Simulation summary

Within r2SCAN + spin-orbit coupling, holes in hexagonal YbCdSn (#189) (remark: The undoped crystal's own electrons and holes change the coefficient by 10 μV/K or more up to 10²¹ per cm³ at 300 K, up to 10²¹ at 600 K and up to 10²¹ at 900 K, and the second set's often at heavier doping and lower temperature too. Those values, of which some even have their sign reversed, hang on the overlap, and on giving electrons and holes the same relaxation time. r2SCAN can close a real gap) is found to have a 900 K Seebeck coefficient when doped to 1e+18 carriers per cubic centimeter of -100 μV/K, a 900 K Seebeck coefficient when doped to 1e+19 carriers per cubic centimeter of -101 μV/K, a 900 K Seebeck coefficient when doped to 1e+20 carriers per cubic centimeter of -102 μV/K and a 900 K Seebeck coefficient when doped to 1e+21 carriers per cubic centimeter of -112 μV/K.
Holes in monoclinic Sr2LaBiO6 (#14) was studied in r2SCAN + spin-orbit coupling, where its 900 K Seebeck coefficient when doped to 1e+18 carriers per cubic centimeter equals 836 μV/K, its 900 K Seebeck coefficient when doped to 1e+19 carriers per cubic centimeter equals 638 μV/K, its 900 K Seebeck coefficient when doped to 1e+20 carriers per cubic centimeter equals 440 μV/K and its 900 K Seebeck coefficient when doped to 1e+21 carriers per cubic centimeter equals 247 μV/K.
Within HSE06 + spin-orbit coupling, holes in W3MoSe8 (P-6m2) is found to have a 900 K Seebeck coefficient when doped to 1e+18 carriers per cubic centimeter of 656 μV/K, a 900 K Seebeck coefficient when doped to 1e+19 carriers per cubic centimeter of 463 μV/K, a 900 K Seebeck coefficient when doped to 1e+20 carriers per cubic centimeter of 266 μV/K and a 900 K Seebeck coefficient when doped to 1e+21 carriers per cubic centimeter of 92 μV/K.
Within HSE06 + spin-orbit coupling, holes in trigonal BaCa2Te3 (#164) is found to have a 900 K Seebeck coefficient when doped to 1e+18 carriers per cubic centimeter of 592 μV/K, a 900 K Seebeck coefficient when doped to 1e+19 carriers per cubic centimeter of 395 μV/K, a 900 K Seebeck coefficient when doped to 1e+20 carriers per cubic centimeter of 208 μV/K and a 900 K Seebeck coefficient when doped to 1e+21 carriers per cubic centimeter of 59 μV/K.
Within r2SCAN + spin-orbit coupling, electrons in tetragonal CaGaAlSe4 (#125) is found to have a 900 K Seebeck coefficient when doped to 1e+18 carriers per cubic centimeter of -643 μV/K, a 900 K Seebeck coefficient when doped to 1e+19 carriers per cubic centimeter of -447 μV/K, a 900 K Seebeck coefficient when doped to 1e+20 carriers per cubic centimeter of -265 μV/K and a 900 K Seebeck coefficient when doped to 1e+21 carriers per cubic centimeter of -114 μV/K.
Within r2SCAN + spin-orbit coupling, holes in monoclinic Ag2HgSnSe3S (#8) (remark: The undoped crystal's own electrons and holes change the coefficient by 10 μV/K or more up to 10¹⁸ per cm³ at 300 K, up to 10¹⁹ at 600 K and up to 10²⁰ at 900 K, and the second set's often at heavier doping and lower temperature too. Those values, of which some even have their sign reversed, hang on the gap, and on giving electrons and holes the same relaxation time. r2SCAN usually makes a gap too narrow. HSE06 gives these bands a gap of 0.57 eV) is found to have a 900 K Seebeck coefficient when doped to 1e+18 carriers per cubic centimeter of -64 μV/K, a 900 K Seebeck coefficient when doped to 1e+19 carriers per cubic centimeter of -12 μV/K, a 900 K Seebeck coefficient when doped to 1e+20 carriers per cubic centimeter of 266 μV/K and a 900 K Seebeck coefficient when doped to 1e+21 carriers per cubic centimeter of 166 μV/K.
Within r2SCAN + spin-orbit coupling, electrons in rhombohedral SrGa2P2 (#166) (remark: The undoped crystal's own electrons and holes change the coefficient by 10 μV/K or more up to 10¹⁹ per cm³ at 600 K and up to 10¹⁹ at 900 K, and the second set's often at heavier doping and lower temperature too. Those values hang on the gap, and on giving electrons and holes the same relaxation time. r2SCAN usually makes a gap too narrow. HSE06 gives these bands a gap of 0.56 eV) is found to have a 900 K Seebeck coefficient when doped to 1e+18 carriers per cubic centimeter of -19 μV/K, a 900 K Seebeck coefficient when doped to 1e+19 carriers per cubic centimeter of -172 μV/K, a 900 K Seebeck coefficient when doped to 1e+20 carriers per cubic centimeter of -272 μV/K and a 900 K Seebeck coefficient when doped to 1e+21 carriers per cubic centimeter of -112 μV/K.
Within HSE06 + spin-orbit coupling, electrons in trigonal Ba2NiPtO6 (#164) is found to have a 900 K Seebeck coefficient when doped to 1e+18 carriers per cubic centimeter of -788 μV/K, a 900 K Seebeck coefficient when doped to 1e+19 carriers per cubic centimeter of -589 μV/K, a 900 K Seebeck coefficient when doped to 1e+20 carriers per cubic centimeter of -391 μV/K and a 900 K Seebeck coefficient when doped to 1e+21 carriers per cubic centimeter of -196 μV/K.
Within r2SCAN + spin-orbit coupling, holes in tetragonal BeSiSb2 (#122) (remark: The undoped crystal's own electrons and holes change the coefficient by 10 μV/K or more up to 10¹⁸ per cm³ at 600 K and up to 10¹⁹ at 900 K, and the second set's often at heavier doping and lower temperature too. Those values hang on the gap, and on giving electrons and holes the same relaxation time. r2SCAN usually makes a gap too narrow. HSE06 gives these bands a gap of 0.73 eV) is found to have a 900 K Seebeck coefficient when doped to 1e+18 carriers per cubic centimeter of 114 μV/K, a 900 K Seebeck coefficient when doped to 1e+19 carriers per cubic centimeter of 297 μV/K, a 900 K Seebeck coefficient when doped to 1e+20 carriers per cubic centimeter of 188 μV/K and a 900 K Seebeck coefficient when doped to 1e+21 carriers per cubic centimeter of 77 μV/K.
Within r2SCAN + spin-orbit coupling, electrons in monoclinic Bi2S3 (bismuth sulfide) (#12) (remark: The undoped crystal's own electrons and holes change the coefficient by 10 μV/K or more up to 10¹⁸ per cm³ at 600 K and up to 10¹⁹ at 900 K, and the second set's often at heavier doping and lower temperature too. Those values hang on the gap, and on giving electrons and holes the same relaxation time. r2SCAN usually makes a gap too narrow. HSE06 gives these bands a gap of 0.62 eV) is found to have a 900 K Seebeck coefficient when doped to 1e+18 carriers per cubic centimeter of -168 μV/K, a 900 K Seebeck coefficient when doped to 1e+19 carriers per cubic centimeter of -237 μV/K and a 900 K Seebeck coefficient when doped to 1e+20 carriers per cubic centimeter of -145 μV/K.
Within r2SCAN + spin-orbit coupling, electrons in Ba2ZnN2 (I4/mmm) (remark: The undoped crystal's own electrons and holes change the coefficient by 10 μV/K or more up to 10¹⁸ per cm³ at 600 K and up to 10¹⁹ at 900 K, and the second set's often at heavier doping and lower temperature too. Those values hang on the gap, and on giving electrons and holes the same relaxation time. r2SCAN usually makes a gap too narrow. HSE06 gives these bands a gap of 1.21 eV) is found to have a 900 K Seebeck coefficient when doped to 1e+18 carriers per cubic centimeter of -181 μV/K, a 900 K Seebeck coefficient when doped to 1e+19 carriers per cubic centimeter of -386 μV/K, a 900 K Seebeck coefficient when doped to 1e+20 carriers per cubic centimeter of -276 μV/K and a 900 K Seebeck coefficient when doped to 1e+21 carriers per cubic centimeter of -102 μV/K.
Holes in monoclinic K4SiO4 (potassium orthosilicate) (#14) was studied in HSE06 + spin-orbit coupling (remark: The holes are so heavy that they may hop rather than move in bands, which the calculation assumes), where its 900 K Seebeck coefficient when doped to 1e+18 carriers per cubic centimeter equals 856 μV/K, its 900 K Seebeck coefficient when doped to 1e+19 carriers per cubic centimeter equals 657 μV/K, its 900 K Seebeck coefficient when doped to 1e+20 carriers per cubic centimeter equals 459 μV/K and its 900 K Seebeck coefficient when doped to 1e+21 carriers per cubic centimeter equals 259 μV/K.
Holes in monoclinic indium monoselenide was studied in r2SCAN + spin-orbit coupling, where its 900 K Seebeck coefficient when doped to 1e+18 carriers per cubic centimeter equals 620 μV/K, its 900 K Seebeck coefficient when doped to 1e+19 carriers per cubic centimeter equals 425 μV/K, its 900 K Seebeck coefficient when doped to 1e+20 carriers per cubic centimeter equals 239 μV/K and its 900 K Seebeck coefficient when doped to 1e+21 carriers per cubic centimeter equals 97 μV/K.
Within r2SCAN + spin-orbit coupling, electrons in tetragonal ZnIn2SnP4 (#121) is found to have a 900 K Seebeck coefficient when doped to 1e+18 carriers per cubic centimeter of -400 μV/K, a 900 K Seebeck coefficient when doped to 1e+19 carriers per cubic centimeter of -233 μV/K and a 900 K Seebeck coefficient when doped to 1e+20 carriers per cubic centimeter of -149 μV/K.
Within HSE06 + spin-orbit coupling, holes in monoclinic La2Ti3O9 (#12) is found to have a 900 K Seebeck coefficient when doped to 1e+18 carriers per cubic centimeter of 816 μV/K, a 900 K Seebeck coefficient when doped to 1e+19 carriers per cubic centimeter of 617 μV/K, a 900 K Seebeck coefficient when doped to 1e+20 carriers per cubic centimeter of 419 μV/K and a 900 K Seebeck coefficient when doped to 1e+21 carriers per cubic centimeter of 222 μV/K.
Within r2SCAN + spin-orbit coupling, holes in BaCuP (P63/mmc) (remark: The undoped crystal's own electrons and holes change the coefficient by 10 μV/K or more up to 10²⁰ per cm³ at 300 K, up to 10²¹ at 600 K and up to 10²¹ at 900 K, and the second set's often at heavier doping and lower temperature too. Those values, of which some even have their sign reversed, hang on the overlap, and on giving electrons and holes the same relaxation time. r2SCAN can close a real gap. HSE06 gives these bands no gap) is found to have a 900 K Seebeck coefficient when doped to 1e+19 carriers per cubic centimeter of 2 μV/K, a 900 K Seebeck coefficient when doped to 1e+20 carriers per cubic centimeter of 8 μV/K and a 900 K Seebeck coefficient when doped to 1e+21 carriers per cubic centimeter of 50 μV/K.
Within r2SCAN + spin-orbit coupling, electrons in orthorhombic NaCdVO4 (#63) is found to have a 900 K Seebeck coefficient when doped to 1e+18 carriers per cubic centimeter of -852 μV/K, a 900 K Seebeck coefficient when doped to 1e+19 carriers per cubic centimeter of -654 μV/K, a 900 K Seebeck coefficient when doped to 1e+20 carriers per cubic centimeter of -456 μV/K and a 900 K Seebeck coefficient when doped to 1e+21 carriers per cubic centimeter of -259 μV/K.
Holes in CuAu-ordered In0.5Ga0.5P (#115) was studied in r2SCAN + spin-orbit coupling, where its 900 K Seebeck coefficient when doped to 1e+18 carriers per cubic centimeter equals 665 μV/K, its 900 K Seebeck coefficient when doped to 1e+19 carriers per cubic centimeter equals 468 μV/K, its 900 K Seebeck coefficient when doped to 1e+20 carriers per cubic centimeter equals 278 μV/K and its 900 K Seebeck coefficient when doped to 1e+21 carriers per cubic centimeter equals 123 μV/K.
Electrons in YCd4O(BO3)3 (Cm) was studied in HSE06 + spin-orbit coupling, where its 900 K Seebeck coefficient when doped to 1e+18 carriers per cubic centimeter equals -521 μV/K, its 900 K Seebeck coefficient when doped to 1e+19 carriers per cubic centimeter equals -324 μV/K and its 900 K Seebeck coefficient when doped to 1e+20 carriers per cubic centimeter equals -145 μV/K.
Within HSE06 + spin-orbit coupling, electrons in cervantite (antimony tetroxide) is found to have a 900 K Seebeck coefficient when doped to 1e+18 carriers per cubic centimeter of -652 μV/K, a 900 K Seebeck coefficient when doped to 1e+19 carriers per cubic centimeter of -454 μV/K, a 900 K Seebeck coefficient when doped to 1e+20 carriers per cubic centimeter of -258 μV/K and a 900 K Seebeck coefficient when doped to 1e+21 carriers per cubic centimeter of -87 μV/K.
Electrons in hexagonal LaAgPb (#186) was studied in r2SCAN + spin-orbit coupling (remark: The undoped crystal's own electrons and holes change the coefficient by 10 μV/K or more up to 10²¹ per cm³ at 300 K, up to 10²¹ at 600 K and up to 10²¹ at 900 K, and the second set's often at heavier doping and lower temperature too. Those values hang on the overlap, and on giving electrons and holes the same relaxation time. r2SCAN can close a real gap), where its 900 K Seebeck coefficient when doped to 1e+18 carriers per cubic centimeter equals -36 μV/K, its 900 K Seebeck coefficient when doped to 1e+19 carriers per cubic centimeter equals -38 μV/K, its 900 K Seebeck coefficient when doped to 1e+20 carriers per cubic centimeter equals -53 μV/K and its 900 K Seebeck coefficient when doped to 1e+21 carriers per cubic centimeter equals -88 μV/K.
Electrons in monoclinic RbAuBr4 (rubidium tetrabromoaurate) (#14) was studied in r2SCAN + spin-orbit coupling (remark: The undoped crystal's own electrons and holes change the coefficient by 10 μV/K or more up to 10¹⁸ per cm³ at 900 K, and the second set's often at heavier doping and lower temperature too. Those values hang on the gap, and on giving electrons and holes the same relaxation time. r2SCAN usually makes a gap too narrow), where its 900 K Seebeck coefficient when doped to 1e+18 carriers per cubic centimeter equals -760 μV/K, its 900 K Seebeck coefficient when doped to 1e+19 carriers per cubic centimeter equals -572 μV/K, its 900 K Seebeck coefficient when doped to 1e+20 carriers per cubic centimeter equals -373 μV/K and its 900 K Seebeck coefficient when doped to 1e+21 carriers per cubic centimeter equals -170 μV/K.
Electrons in tetragonal ordered Mg0.5Hg0.5Te (#122) was studied in r2SCAN + spin-orbit coupling, where its 900 K Seebeck coefficient when doped to 1e+18 carriers per cubic centimeter equals -385 μV/K, its 900 K Seebeck coefficient when doped to 1e+19 carriers per cubic centimeter equals -202 μV/K and its 900 K Seebeck coefficient when doped to 1e+20 carriers per cubic centimeter equals -91 μV/K.
Holes in rhombohedral SrGa2Sb2O7 (#155) was studied in r2SCAN + spin-orbit coupling, where its 900 K Seebeck coefficient when doped to 1e+18 carriers per cubic centimeter equals 824 μV/K, its 900 K Seebeck coefficient when doped to 1e+19 carriers per cubic centimeter equals 626 μV/K, its 900 K Seebeck coefficient when doped to 1e+20 carriers per cubic centimeter equals 428 μV/K and its 900 K Seebeck coefficient when doped to 1e+21 carriers per cubic centimeter equals 231 μV/K.